First-principles data

With LDA, we obtain for B1 yttrium monoselenide (YSe) an average linear thermal expansion coefficient at 300 K of 11.51 ppm/K, a Grüneisen constant γ at 300 K of 1.817, an isobaric heat capacity at 300 K of 49.20 J/(mol K) and an entropy at 298.15 K of 73.60 J/(mol K).
Experimentally, CaS (Fm-3m) has a linear thermal expansion coefficient of 14.7 10⁻⁶/K (273 to 1123 K), a heat capacity of 47.4 J/(mol K) (single crystal, 298 K) and a standard entropy of 13.5 cal/(mol K) (crystalline solid, 298.15 K, low-temperature calorimetry). Calculations on B1 calcium monosulfide (CaS) with PBE yield an average linear thermal expansion coefficient at 300 K of 14.54 ppm/K, a Grüneisen constant γ at 300 K of 1.510, an isobaric heat capacity at 300 K of 47.20 J/(mol K) and an entropy at 298.15 K of 57.70 J/(mol K).